* FePtNi10 intermetallic in C2/m: SevenNet-0 (machine-learned potential) unit cell volume (24 atoms) 270.7 Å³, volume per atom 11.28 Å³
* sodium tin phosphide (NaSnP) in P6_3mc: AM05 unit cell volume (6 atoms) 152.6 Å³, volume per atom 25.44 Å³
* lead cadmium tin telluride (Pb2CdSnTe4) in R-3m: PBEsol unit cell volume (hexagonal axes, 24 atoms) 746.8 Å³, volume per atom 31.12 Å³
* Nb7Ga8PO32 in Cm: r2SCANh unit cell volume 1158 Å³, number of atoms in the cell 96
* scandium carbide (Sc3C2) in R-3c: PBEsol unit-cell volume (hexagonal axes, 30 atoms) 445.7 Å³, volume per atom 14.86 Å³
* Ba2STe in Pmmn: PBEsol volume of the unit cell 293.4 Å³, number of atoms in the cell 8, volume per atom 36.68 Å³
* TiPbO2Te in P4/mmm: PBEsol cell volume 90.43 Å³, number of formula units Z 1
* WSi2N4 in R3m: r2SCAN+rVV10 volume of the conventional unit cell (hexagonal axes, Z = 3) 216.5 Å³
* TiZn2GeO6 in R3: MACE-MPA-0 (machine-learned potential) cell volume (hexagonal axes) 308.2 Å³, number of atoms in the cell 30
* ZrNb3C3 in R3m: HSE06 unit-cell volume (hexagonal axes, Z = 3) 269.0 Å³, volume per atom 12.81 Å³
* beryllium aluminum telluride (BeAl2Te4) in Amm2: r2SCAN+rVV10 unit cell volume (14 atoms) 413.6 Å³, volume per atom 29.54 Å³
* LaNaCs2Br2Cl4 in I4/mmm: SevenNet-l3i5+D3(BJ) (machine-learned potential) cell volume 696.6 Å³, number of formula units Z 2
* silver mercury aluminum oxide (AgHgAl2O4) in P-6m2: SCAN conventional cell volume 92.15 Å³, number of formula units Z 1, volume per atom 11.52 Å³
* aluminum zirconium selenide (AlZr2Se6) in P3m1: r2SCAN+rVV10 cell volume 1340 Å³, number of formula units Z 6
* tungsten molybdenum telluride (WMoTe4) in P-6m2: rev-vdW-DF2 unit cell volume 154.1 Å³, number of formula units Z 1
* barium bismuth fluoride (BaBiF5) in P4/nmm: r2SCAN cell volume 213.5 Å³, number of formula units Z 2